r2SCAN+rVV10, from the optical spectrum run on Ca2HgN (Cmcm) finished: plasma frequency of the Drude term = 3.42 eV
PBE+D3(BJ) run on HfSSe (P3m1), 2D sheet, 5 monolayers finished: cleavage energy E_cl = 0.4 J m-2
HSE06 with spin-orbit coupling where it matters run on cubic lithium sulfide finished: CBM effective mass = 0.39 m0
MS2 run on MgCu2Ge (Fm-3m) finished: average volume per atom = 14 Å3/atom
GGA-PBEsol run on CoAl3(110) (P4/mmm), 9.7 Å thin film (remark: doubtful) finished: near-Fermi-level density of states (DOS, window half-width ≈ 0.2 eV) = 0.625 states/eV per atom
r²SCAN run on alpha-tin monosulfide finished: E_form = -0.5 eV per atom [measured: formation enthalpy -100 kJ/mol (298 K)]
derived from perturbation theory for the dielectric response (r2SCAN) run on SnGeSe2 (Pmc21) finished: in-plane birefringence Δn = 0.208
r2SCAN+rVV10 run on rubidium hexafluoronickelate(IV) (Fm-3m) finished: crystallographic density D_x = 4.00 g cm⁻³, energy relative to the most stable decomposition products = -113 meV/atom, atomisation energy per atom = 3.85 eV per atom